DFT results

Within r2SCAN, monoclinic Zr5Ir2 in C2/c, No. 15 is found to have an unscreened intraband plasma energy of 1.88 eV, a minimum unscreened plasma energy over polarizations of 1.33 eV, a lowest plasmon frequency of 16.08 eV, a localised surface plasmon Q factor (−ε_1/ε_2) for 633 nm light of 0.04, a solar-weighted absorptance of an optically thick sample of 43 % and a T_vis of a 10 nm film of 24 %.